First-principles data

r²SCAN+rVV10 predicts that SrLaCuTeS₂ (Cmcm, no. 63) has a modulus of the lanthanum nuclear quadrupole coupling e²Qq/h of 37.0 MHz, a maximum lanthanum nuclear quadrupole resonance (NQR) frequency of 7.72 MHz, a principal EFG component Vzz at the Cu site of 2.10 ×10²¹ V/m², a Cu quadrupolar asymmetry parameter ηQ of 0.71, a modulus of the copper nuclear quadrupole coupling e²Qq/h of 11.2 MHz and a maximum copper nuclear quadrupole resonance (NQR) frequency of 6.05 MHz.
DFT (r2SCAN) predicts that CaPd2Zn3 (P6/mmm) has a modulus of the palladium nuclear quadrupole coupling e²Qq/h of 12.4 MHz, a maximum palladium nuclear quadrupole resonance (NQR) frequency of 3.71 MHz, a principal EFG component Vzz at the Zn site of 7.03 ×10²¹ V/m², a Zn quadrupolar asymmetry parameter ηQ of 0.48, a modulus of the zinc nuclear quadrupole coupling e²Qq/h of 20.7 MHz and a maximum zinc nuclear quadrupole resonance (NQR) frequency of 5.97 MHz.
r²SCAN+U+rVV10 gives CrOF (Pmmn, no. 59) a modulus of the oxygen nuclear quadrupole coupling e²Qq/h of 1.18 MHz, a maximum oxygen nuclear quadrupole resonance (NQR) frequency of 0.314 MHz, a principal EFG component Vzz at the F site of -7.47 ×10²¹ V/m² and a F quadrupolar asymmetry parameter ηQ of 0.76.
DFT (r2SCAN) gives ThNiPH (P4/nmm, no. 129) a modulus of the nickel nuclear quadrupole coupling e²Qq/h of 9.01 MHz, a maximum nickel nuclear quadrupole resonance (NQR) frequency of 4.51 MHz, a principal EFG component Vzz at the P site of 2.29 ×10²¹ V/m², a P quadrupolar asymmetry parameter ηQ of 0.00 and a principal EFG component Vzz at the H site of -0.02 ×10²¹ V/m².
r²SCAN+rVV10 gives lutetium oxide bromide (P4/nmm, no. 129) a modulus of the oxygen nuclear quadrupole coupling e²Qq/h of 0.699 MHz, a maximum oxygen nuclear quadrupole resonance (NQR) frequency of 0.210 MHz, a principal EFG component Vzz at the Br site of -8.32 ×10²¹ V/m², a Br quadrupolar asymmetry parameter ηQ of 0.00, a modulus of the bromine nuclear quadrupole coupling e²Qq/h of 62.1 MHz and a maximum bromine nuclear quadrupole resonance (NQR) frequency of 31.0 MHz.
DFT (r2SCAN) gives CuGa (C2/m) a modulus of the gallium nuclear quadrupole coupling e²Qq/h of 22.4 MHz and a maximum gallium nuclear quadrupole resonance (NQR) frequency of 11.7 MHz.
DFT (r2SCAN) gives the zirconium iridium germanide Zr₂Ir₂Ge (C2/c, no. 15) a modulus of the germanium nuclear quadrupole coupling e²Qq/h of 25.0 MHz and a maximum germanium nuclear quadrupole resonance (NQR) frequency of 4.15 MHz.
DFT (r2SCAN) gives ZrTi₃Nb intermetallic (C2/m, no. 12) a modulus of the niobium nuclear quadrupole coupling e²Qq/h of 51.1 MHz and a maximum niobium nuclear quadrupole resonance (NQR) frequency of 8.52 MHz.
DFT (r2SCAN) gives Ba2MgGa3Ge4 (P-4m2) a modulus of the magnesium nuclear quadrupole coupling e²Qq/h of 0.562 MHz and a maximum magnesium nuclear quadrupole resonance (NQR) frequency of 0.169 MHz.
DFT (r2SCAN) predicts that the barium nickel boride Ba₂Ni₉B₆ (R3̄c, no. 167) has a modulus of the boron nuclear quadrupole coupling e²Qq/h of 0.232 MHz and a maximum boron nuclear quadrupole resonance (NQR) frequency of 0.129 MHz.
r²SCAN+rVV10 predicts that PaOCl (R-3m) has a modulus of the chlorine nuclear quadrupole coupling e²Qq/h of 0.728 MHz and a maximum chlorine nuclear quadrupole resonance (NQR) frequency of 0.375 MHz.
r²SCAN+U gives the calcium titanium tantalum oxide Ca₂TiTaO₆ (C2/m, no. 12) a modulus of the titanium nuclear quadrupole coupling e²Qq/h of 35.7 MHz, a maximum titanium nuclear quadrupole resonance (NQR) frequency of 7.64 MHz, a principal EFG component Vzz at the Ta site of 9.44 ×10²¹ V/m², a Ta quadrupolar asymmetry parameter ηQ of 0.77, a modulus of the tantalum nuclear quadrupole coupling e²Qq/h of 723 MHz and a maximum tantalum nuclear quadrupole resonance (NQR) frequency of 145 MHz.
DFT (r2SCAN) gives SrLaSn₂ intermetallic (Pmc2₁, no. 26) a modulus of the lanthanum nuclear quadrupole coupling e²Qq/h of 28.8 MHz and a maximum lanthanum nuclear quadrupole resonance (NQR) frequency of 6.02 MHz.
r²SCAN+rVV10 predicts that Ge₂AsTe₃ (Immm, no. 71) has a modulus of the arsenic nuclear quadrupole coupling e²Qq/h of 41.5 MHz and a maximum arsenic nuclear quadrupole resonance (NQR) frequency of 20.8 MHz.
DFT (r2SCAN) gives ordered ZnSn₀.₅Si₀.₅As₂ (I4̄, no. 82) a modulus of the arsenic nuclear quadrupole coupling e²Qq/h of 113 MHz and a maximum arsenic nuclear quadrupole resonance (NQR) frequency of 61.3 MHz.
DFT (r2SCAN) predicts that the strontium copper gallium silicide SrCuGaSi₂ (I4̄m2, no. 119) has a modulus of the copper nuclear quadrupole coupling e²Qq/h of 12.9 MHz, a maximum copper nuclear quadrupole resonance (NQR) frequency of 6.45 MHz, a principal EFG component Vzz at the Ga site of -5.03 ×10²¹ V/m², a Ga quadrupolar asymmetry parameter ηQ of 0.00, a modulus of the gallium nuclear quadrupole coupling e²Qq/h of 20.8 MHz and a maximum gallium nuclear quadrupole resonance (NQR) frequency of 10.4 MHz.
DFT (r2SCAN) predicts that the silver scandium zirconium sulfide Ag₂Sc₂ZrS₆ (P3̄1m, no. 162) has a modulus of the sulfur nuclear quadrupole coupling e²Qq/h of 5.46 MHz and a maximum sulfur nuclear quadrupole resonance (NQR) frequency of 2.77 MHz.
r²SCAN+rVV10 predicts that La8NSe4S3 (R-3m) has a modulus of the sulfur nuclear quadrupole coupling e²Qq/h of 0.610 MHz and a maximum sulfur nuclear quadrupole resonance (NQR) frequency of 0.321 MHz.
DFT (r2SCAN) gives NaAsTeO5 (P-1) a modulus of the arsenic nuclear quadrupole coupling e²Qq/h of 66.8 MHz, a maximum arsenic nuclear quadrupole resonance (NQR) frequency of 33.7 MHz, a principal EFG component Vzz at the Te site of -52.6 ×10²¹ V/m² and a Te quadrupolar asymmetry parameter ηQ of 0.19.
r²SCAN+rVV10 predicts that AlZrBr7 (Pc) has a modulus of the zirconium nuclear quadrupole coupling e²Qq/h of 21.3 MHz and a maximum zirconium nuclear quadrupole resonance (NQR) frequency of 6.09 MHz.
r²SCAN+rVV10 gives Sr3InN (Pm-3m) a modulus of the indium nuclear quadrupole coupling e²Qq/h of 225 MHz, a maximum indium nuclear quadrupole resonance (NQR) frequency of 37.5 MHz, a principal EFG component Vzz at the N site of -0.82 ×10²¹ V/m², a N quadrupolar asymmetry parameter ηQ of 0.00, a modulus of the nitrogen nuclear quadrupole coupling e²Qq/h of 0.403 MHz and a maximum nitrogen nuclear quadrupole resonance (NQR) frequency of 0.302 MHz.
DFT (r2SCAN) gives Ca₂CuScO₃Se (P4/nmm, no. 129) a modulus of the scandium nuclear quadrupole coupling e²Qq/h of 34.3 MHz, a maximum scandium nuclear quadrupole resonance (NQR) frequency of 7.34 MHz, a principal EFG component Vzz at the Se site of 1.74 ×10²¹ V/m² and a Se quadrupolar asymmetry parameter ηQ of 0.00.
r²SCAN+rVV10 predicts that the yttrium bismuth arsenide Y₃BiAs (Pnma, no. 62) has a modulus of the arsenic nuclear quadrupole coupling e²Qq/h of 51.7 MHz and a maximum arsenic nuclear quadrupole resonance (NQR) frequency of 26.0 MHz.
r²SCAN+rVV10 predicts that C₁₀H₁₂Cu₂N₁₀O₂ (P2₁/c, no. 14) has a modulus of the oxygen nuclear quadrupole coupling e²Qq/h of 6.71 MHz and a maximum oxygen nuclear quadrupole resonance (NQR) frequency of 1.93 MHz.
r²SCAN+rVV10 predicts that the calcium magnesium tin chloride CaMg₂SnCl₈ (P2/m, no. 10) has a modulus of the magnesium nuclear quadrupole coupling e²Qq/h of 2.29 MHz, a maximum magnesium nuclear quadrupole resonance (NQR) frequency of 0.685 MHz, a principal EFG component Vzz at the Sn site of 1.54 ×10²¹ V/m² and a Sn quadrupolar asymmetry parameter ηQ of 0.15.
r²SCAN+rVV10 gives the strontium calcium tin bromide SrCa₂SnBr₈ (P2/m, no. 10) a modulus of the calcium nuclear quadrupole coupling e²Qq/h of 0.663 MHz, a maximum calcium nuclear quadrupole resonance (NQR) frequency of 0.129 MHz, a principal EFG component Vzz at the Sn site of 1.96 ×10²¹ V/m² and a Sn quadrupolar asymmetry parameter ηQ of 0.34.
r²SCAN+rVV10 predicts that the potassium lithium plutonium selenide K₂Li₂PuSe₄ (C2/m, no. 12) has a modulus of the lithium nuclear quadrupole coupling e²Qq/h of 0.042 MHz and a maximum lithium nuclear quadrupole resonance (NQR) frequency of 0.022 MHz.
r²SCAN+U gives MnCr2VO8 (Cmmm) a modulus of the chromium nuclear quadrupole coupling e²Qq/h of 20.5 MHz, a maximum chromium nuclear quadrupole resonance (NQR) frequency of 11.3 MHz, a principal EFG component Vzz at the V site of -2.49 ×10²¹ V/m², a V quadrupolar asymmetry parameter ηQ of 0.97, a modulus of the vanadium nuclear quadrupole coupling e²Qq/h of 3.14 MHz and a maximum vanadium nuclear quadrupole resonance (NQR) frequency of 0.604 MHz.
DFT (r2SCAN) gives ScCoGa intermetallic (P6̄2m, no. 189) a modulus of the gallium nuclear quadrupole coupling e²Qq/h of 18.7 MHz and a maximum gallium nuclear quadrupole resonance (NQR) frequency of 9.42 MHz.
DFT (r2SCAN) gives Cu₂ZrTe₂S (C2/m, no. 12) a modulus of the sulfur nuclear quadrupole coupling e²Qq/h of 8.05 MHz and a maximum sulfur nuclear quadrupole resonance (NQR) frequency of 4.24 MHz.
DFT (r2SCAN) predicts that Sc₄MgPdAl₂ intermetallic (R3̄m, no. 166) has a modulus of the palladium nuclear quadrupole coupling e²Qq/h of 78.5 MHz, a maximum palladium nuclear quadrupole resonance (NQR) frequency of 23.5 MHz, a principal EFG component Vzz at the Al site of 0.13 ×10²¹ V/m², an Al quadrupolar asymmetry parameter ηQ of 0.00, a modulus of the aluminum nuclear quadrupole coupling e²Qq/h of 0.448 MHz and a maximum aluminum nuclear quadrupole resonance (NQR) frequency of 0.134 MHz.
r²SCAN+rVV10 gives the lanthanum vanadium antimonide LaVSb₃ (Pbcm, no. 57) a modulus of the vanadium nuclear quadrupole coupling e²Qq/h of 1.11 MHz and a maximum vanadium nuclear quadrupole resonance (NQR) frequency of 0.218 MHz.